C12H8Br2AuN4 in P-1
functional: HSE06+D3(BJ)
cell volume V (Z = 1): 340.5 Å³

α-SnO in P4/nmm
functional: rev-vdW-DF2
unit-cell volume (Z = 2): 71.65 Å³

C18H24N10O12Zn in P-1
functional: r2SCAN+rVV10
unit cell volume (65 atoms): 579.1 Å³
volume per atom: 8.910 Å³

Lu4Ir2AgAuC2 in I4/mmm
functional: r²SCAN
conventional cell volume: 360.8 Å³
number of formula units Z: 2
volume per atom: 18.04 Å³

Tl2HgSiTe4 in I-42m
functional: HSE
unit cell volume: 523.7 Å³
number of atoms in the cell: 16
volume per atom: 32.73 Å³

Sr20Au7SbO32 in I-42m
functional: r2SCANh
unit-cell volume: 1807 Å³
number of formula units Z: 2

Zn2Ga3AlO8 in R-3m
functional: r²SCAN
conventional cell volume (hexagonal axes): 423.8 Å³
number of formula units Z: 3

Nb4PtC2 in Cmcm
functional: r²SCAN
cell volume V: 397.9 Å³
number of formula units Z: 4
volume per atom: 14.21 Å³